Calculated properties

phonons alone in PBEsol, with the spins held in order, at 300 K predicts that ThHf2Fe9 (R-3m) has an electron MFP for e-ph scattering ℓ$_e$-ph(300 K) of 2.9 nm and an electron-phonon resistivity ρ$_e$-ph at T = 300 K of 58.80 μΩ cm.